crystal & space group & theory & result \\
\hline
monoclinic O₄VZr & #13 & HSE06 & volume of the conventional unit cell (12 atoms) 123.5 Å³ \\
L10 NiZn & - & PET-MAD-S 1.6 (machine-learned potential) & volume of the conventional unit cell (2 atoms) 22.99 Å³ \\